DFT results

Task: estimate the r2SCAN+rVV10 result for K3ScP2 in #72.
Answer: phonon entropy Sph(50 K) 30.0 J/(mol K), phonon entropy Sph(100 K) 83.4 J/(mol K), phonon entropy Sph(200 K) 164.4 J/(mol K), phonon entropy Sph(298 K) 219.6 J/(mol K), phonon entropy Sph(600 K) 320.4 J/(mol K) and phonon entropy Sph(1000 K) 396.6 J/(mol K)

Task: estimate the r2SCAN+rVV10 result for SnAsTe3 in #160.
Answer: hull distance 26 meV/atom, E_coh 2.90 eV per atom, N(EF) 0.47 per eV per atom, bare electronic specific heat coefficient γ 5.50 mJ/(mol K²), D_calc 6.41 g/cm^3 and SOC-corrected formation energy -0.091 eV per atom

Q: What does r2SCAN meta-GGA give for La5Al3 in #140?
A: The hull distance is 43 meV/atom, the E_coh is 4.12 eV per atom, the N(EF) is 0.97 per eV per atom, the bare electronic specific heat coefficient γ is 18.32 mJ/(mol K²) and the D_calc is 5.29 g/cm^3.

Task: estimate the HSE06, harmonic result for Magnéli phase V5O9.
Answer: vibrational entropy at 298 K (HSE06) 210 J/(mol K), ω_upper/ω_lower of the lowest phonon gap (HSE06, 1 if none) 1, highest Γ-point phonon frequency without LO-TO splitting (HSE06) 863 cm⁻¹, HSE06 imaginary soft-mode frequency (most negative value, 0 if none) 0 cm⁻¹, lowest zone-center optical phonon frequency (HSE06, imaginary shown as negative) 153 cm⁻¹ and ⟨ωph⟩ (HSE06) 409 cm⁻¹
As measured, it has a standard entropy of 258.74 J/(mol K) (298 K).

Task: estimate the r2SCAN meta-GGA result for Mn2Co2Al7 in C2/m.
Answer: hull distance 78 meV/atom, E_coh 4.03 eV per atom, N(EF) 0.25 per eV per atom, bare electronic specific heat coefficient γ 6.5 mJ/(mol K²) and D_calc 4.61 g/cm^3

Q: What does r2SCAN+U give for BaMn2O(PO4)2 in C2?
A: The phonon entropy Sph(50 K) is 22 J/(mol K), the phonon entropy Sph(100 K) is 71 J/(mol K), the phonon entropy Sph(200 K) is 171 J/(mol K), the phonon entropy Sph(298 K) is 256 J/(mol K), the phonon entropy Sph(600 K) is 448 J/(mol K) and the phonon entropy Sph(1000 K) is 612 J/(mol K).

Task: estimate the r2SCAN+rVV10 result for Tl2CdSnS4 in #121.
Answer: phonon entropy Sph(50 K) 81.6 J/(mol K), phonon entropy Sph(100 K) 160.0 J/(mol K), phonon entropy Sph(200 K) 270.4 J/(mol K), phonon entropy Sph(298 K) 343.2 J/(mol K), phonon entropy Sph(600 K) 478.4 J/(mol K) and phonon entropy Sph(1000 K) 579.2 J/(mol K)

Task: estimate the r2SCAN meta-GGA result for half-Heusler TiPtGe in F-43m.
Answer: mean coefficient of linear thermal expansion at T = 300 K 6.891 ppm/°C, heat-capacity-weighted average of the mode Grüneisen parameters at 300 K 1.593, heat capacity at constant pressure (300 K) 69.90 J/(mol K) and S at 298.15 K 90.66 J/(mol K)

Task: estimate the r2SCAN meta-GGA result for Sc2GaBi in #63.
Answer: hull distance 56 meV/atom, E_coh 4.01 eV per atom, N(EF) 0.45 per eV per atom, bare electronic specific heat coefficient γ 4.24 mJ/(mol K²), D_calc 6.48 g/cm^3 and SOC-corrected formation energy -0.702 eV per atom

Q: What does r2SCAN meta-GGA give for FeB-type titanium monosilicide (TiSi) in #62?
A: The phonon entropy Sph(50 K) is 0.8 J/(mol K), the phonon entropy Sph(100 K) is 6.6 J/(mol K), the phonon entropy Sph(200 K) is 24.2 J/(mol K), the phonon entropy Sph(298 K) is 39.4 J/(mol K), the phonon entropy Sph(600 K) is 71.0 J/(mol K) and the phonon entropy Sph(1000 K) is 95.8 J/(mol K).
In experiments on it, the standard entropy is 49 J/(mol K) (orthorhombic, 298 K).

Task: estimate the DFT-LDA result for hcp Ir in P63/mmc.
Answer: S at 298.15 K 36.57 J/(mol K)
Experimentally, Ir (fcc, Fm-3m) has a standard entropy of 35.48 J/(mol K) (298.15 K).

Task: estimate the DFT (PBEsol) result for CaC2-II in C2/c.
Answer: lowest zone-center optical phonon frequency (negative if imaginary) 88.62 cm⁻¹, mean coefficient of linear thermal expansion at T = 300 K 16.89 ppm/°C, heat-capacity-weighted average of the mode Grüneisen parameters at 300 K 1.259, heat capacity at constant pressure (300 K) 60.84 J/(mol K) and S at 298.15 K 68.52 J/(mol K)
As measured, CaC2 (I4/mmm) has a heat capacity of 62.72 J/(mol K) (single crystal, 298 K) and a standard entropy of 69.96 J/(mol K) (298 K). As measured, CaC2 (cubic, Fm-3m) has a linear thermal expansion coefficient of 10.1 10⁻⁶/K.